First-principles data

low quartz (silica), vacancy-F pair (V_O–F_O); r2SCAN (remark: F_O–v_O(+3) may not be converged); Eb (positive means attraction) for (F_O-V_O)³⁺ formed from F_O⁺ + V_O²⁺: -0.85 eV
Ni2Pt2Cu in Immm; r2SCAN; Re(ε) at 633 nm: -16; Im(ε) at 633 nm: 21
RbY3F10 in Fm-3m, no. 225; r2SCAN; Y–F nearest-neighbor distance: 2.21 Å; Rb–F nearest-neighbor distance: 2.80 Å
B7Bi3As2Sb2 in R3m, no. 160; r2SCAN; density: 7.260 g/cm3; average nearest-neighbor distance ⟨dNN⟩: 2.209 Å; lattice parameter a: 3.699 Å; lattice constant c: 63.47 Å; average of the 4 shortest interatomic distances from the Bi site: 2.320 Å